Calculations on Al₂PSb (space group C2/m) with HSE12s yield a volume of the conventional unit cell of 154.7 Å³ and a number of formula units Z of 2. Calculations on the strontium lutetium oxide Sr₃Lu₄O₉ (space group R32) with r2SCAN0 yield a volume of the conventional unit cell (hexagonal axes, 48 atoms) of 730.6 Å³. With r2SCAN, we obtain for AuTa₄C₂P (space group P6̄m2) a volume of the conventional unit cell of 113.0 Å³ and a number of atoms in the cell of 8. With r2SCAN, we obtain for Ca3TeO6 (space group R-3) a volume of the conventional unit cell (hexagonal axes, Z = 6) of 844.2 Å³. Calculations on intermetallic Zr₂VAl₃ (space group P6₃/mmc) with r2SCAN yield a volume of the conventional unit cell of 215.0 Å³, a number of atoms in the cell of 12 and a volume per atom of 17.92 Å³. Calculations on VSn2 (space group Fddd) with MACE-MPA-0 (machine-learned potential) yield a volume of the conventional unit cell (Z = 16) of 980.0 Å³. With PBEsol, we obtain for CdZn2SeTe2 (space group P3m1) a volume of the conventional unit cell (Z = 1) of 167.8 Å³. With PBE0, we obtain for trigonal magnesium antimonide a volume of the conventional unit cell (5 atoms) of 130.3 Å³. Calculations on intermetallic VMo₂ (space group P3̄m1) with WC yield a volume of the conventional unit cell of 44.03 Å³ and a number of atoms in the cell of 3. With PBEsol, we obtain for NaLi5Ba3Fe3Al3As8P (space group Pmmn) a volume of the conventional unit cell of 931.7 Å³, a number of formula units Z of 2 and a volume per atom of 19.41 Å³. With vdW-DF2, we obtain for W₂SiGe (space group P2/m) a volume of the conventional unit cell of 67.01 Å³ and a number of atoms in the cell of 4. Calculations on intermetallic LaY (space group R3m) with r2SCAN yield a volume of the conventional unit cell (hexagonal axes) of 632.6 Å³ and a number of atoms in the cell of 18.